Q: What does HSE06 give for CuAgSb2S4 (Pmn21, orthorhombic)?
A: The unit cell volume (16 atoms) is 359.3 Å³.

Q: What does r2SCAN+rVV10 give for ordered Sn0.5Ge0.5F2 (P21, monoclinic)?
A: The volume of the unit cell (12 atoms) is 193.5 Å³ and the volume per atom is 16.13 Å³.

Task: estimate the PBEsol result for Sn3SiC4 (P-43m, cubic).
Answer: cell volume 114.6 Å³, number of formula units Z 1 and volume per atom 14.33 Å³

Task: estimate the r2SCAN+U result for CsFeO2 (Fd-3m).
Answer: unit-cell volume 622.4 Å³ and number of formula units Z 8